Computed values

HSE06 predicts that LiYMg$_2$S$_4$ [P2/m, #10] has a computed lowest direct bandgap of 2.72 eV and a bandgap calculated with spin–orbit coupling (SOC) of 2.71 eV.

mTASK predicts that TlBiS$_2$ [R-3m, #166] (structure relaxed with r2SCAN+rVV10) has a computed lowest direct bandgap of 1.48 eV. As measured, it has a band gap of 0.4 eV.

HSE06 predicts that CrVMoO$_7$ [P-1, #2] has a computed lowest direct bandgap of 3.91 eV, a density of 3.70 g/cm^3 and an energy above the convex hull of competing phases of 12 meV per atom.

HSE06 predicts that C$_{11}$H$_{18}$N$_4$O$_2$S$_2$ [P-1, #2] has a computed lowest direct bandgap of 3.54 eV and a bandgap calculated with spin–orbit coupling (SOC) of 3.51 eV.